DFT results

crystal & symmetry & method & formation energy [eV/atom] \\
\hline
Cu₂CdGeTe₃Se & Cm & r2SCAN+rVV10 & -0.24 \\